When TaNbSi [Fmmm] is calculated with DFT-r2SCAN, the volume of the unit cell is 387.6 Å³, the number of formula units Z is 8 and the volume per atom is 16.15 Å³.
We ran DFT-r2SCAN on rhombohedral AlIn4Sb5 [R3m, rhombohedral] and found that its unit-cell volume (hexagonal axes) is 1020 Å³, its number of atoms in the cell is 30 and its volume per atom is 34.01 Å³.
We ran optB86b-vdW on tetragonal PbHgCu2S4 [I-42m, tetragonal] and found that its cell volume V (Z = 2) is 358.9 Å³ and its volume per atom is 22.43 Å³.
When hexagonal Rh3LaGe2 [P6/mmm, hexagonal] is calculated with DFT-r2SCAN, the cell volume (6 atoms) is 105.0 Å³ and the volume per atom is 17.50 Å³.
When tetragonal Fe8N [I4/mmm, tetragonal] is calculated with MACE-MPA-0 (machine-learned potential), the volume of the unit cell is 200.3 Å³ and the number of atoms in the cell is 18.
When Zr2PdN [R-3m] is calculated with TM, the cell volume V (hexagonal axes) is 187.4 Å³, the number of formula units Z is 3 and the volume per atom is 15.62 Å³.
We ran r2SCAN+rVV10 on monoclinic AlCoLa [P21/c, monoclinic] and found that its cell volume V (12 atoms) is 249.3 Å³ and its volume per atom is 20.77 Å³.
When double perovskite Ba2MgWO6 [Fm-3m] is calculated with DFT-r2SCAN, the unit cell volume (40 atoms) is 534.0 Å³.
When trigonal Pb6SSeTe4 [P3m1, trigonal] is calculated with DFT (LDA), the unit-cell volume (Z = 1) is 358.1 Å³.
When tetragonal GaIr2Ta [I4/mmm, tetragonal] is calculated with DFT-HSE06, the conventional cell volume is 119.2 Å³ and the number of formula units Z is 2.
We ran DFT-HSE06 on Mg2Cd2Te3S [Cm] and found that its volume of the unit cell (16 atoms) is 503.1 Å³.
When tetragonal Ni5Fe4 [P4/mmm, tetragonal] is calculated with DFT-r2SCAN, the unit-cell volume is 200.3 Å³, the number of atoms in the cell is 18 and the volume per atom is 11.13 Å³.
When cubic Mo [Fm-3m, cubic] is calculated with DFT-PBEsol, the conventional cell volume (4 atoms) is 62.04 Å³.
When orthorhombic FeLaRb8 [Fmmm, orthorhombic] is calculated with DFT-r2SCAN, the volume of the conventional unit cell is 5831 Å³ and the number of atoms in the cell is 80.
We ran DFT-PBE on PbAuF8 [C2/m] and found that its cell volume is 346.8 Å³ and its number of atoms in the cell is 20.
We ran vdW-DF3-opt1 on Ba6ZrSe6S2 [I4/mmm] and found that its volume of the conventional unit cell is 1048 Å³ and its number of atoms in the cell is 30.
We ran r2SCANh on monoclinic Zn2AgBO4 [Pc, monoclinic] and found that its unit cell volume (16 atoms) is 168.5 Å³.
When tetragonal Al4CuRh3 [P4/mmm, tetragonal] is calculated with DFT-r2SCAN, the unit cell volume (Z = 1) is 105.1 Å³.
When cubic Cu4YMg [F-43m, cubic] is calculated with PET-OMat-S (machine-learned potential), the unit cell volume (Z = 4) is 374.6 Å³.
We ran DFT-PBEsol on orthorhombic InAuCu [Imma, orthorhombic] and found that its conventional cell volume is 224.7 Å³ and its number of formula units Z is 4.
We ran WC on cubic PtMoHf2 [Fm-3m, cubic] and found that its unit-cell volume is 280.8 Å³, its number of formula units Z is 4 and its volume per atom is 17.55 Å³.
When tetragonal ZnCaPN [P4/nmm, tetragonal] is calculated with HSE03, the volume of the conventional unit cell (Z = 2) is 127.0 Å³.
We ran DFT-r2SCAN on orthorhombic GaV3C [Cmcm, orthorhombic] and found that its volume of the conventional unit cell is 239.8 Å³ and its number of formula units Z is 4.
We ran DFT-HSE06 on orthorhombic Al2Ni2PtCu [Amm2, orthorhombic] and found that its volume of the unit cell is 150.6 Å³ and its number of formula units Z is 2.
We ran EAM (force field) on 2H-Au and found that its volume of the conventional unit cell is 34.06 Å³, its number of atoms in the cell is 2 and its volume per atom is 17.03 Å³.
When CsPt2S3 [R-3m] is calculated with BLYP, the unit cell volume (hexagonal axes) is 1011 Å³ and the number of formula units Z is 6.
When Ga3NAs2 [P3m1] is calculated with PET-OMat-S (machine-learned potential), the cell volume (12 atoms) is 234.8 Å³ and the volume per atom is 19.56 Å³.
We ran MACE-MPA-0 (machine-learned potential) on cubic MgCa3O [Pm-3m, cubic] and found that its volume of the conventional unit cell is 125.2 Å³, its number of formula units Z is 1 and its volume per atom is 25.04 Å³.
When MgAgPt3Si [R3m] is calculated with DFT-HSE06, the volume of the unit cell (hexagonal axes) is 287.7 Å³ and the number of formula units Z is 3.
We ran DFT-r2SCAN on monoclinic ZrLu2O5 [C2/m, monoclinic] and found that its volume of the unit cell (Z = 4) is 421.8 Å³ and its volume per atom is 13.18 Å³.
When BaSb2O6 [P-31m] is calculated with DFT-r2SCAN, the unit cell volume is 142.5 Å³, the number of formula units Z is 1 and the volume per atom is 15.83 Å³.
When rhombohedral NiTi [R-3m, rhombohedral] is calculated with DFT-r2SCAN, the conventional cell volume (hexagonal axes) is 82.92 Å³ and the number of formula units Z is 3.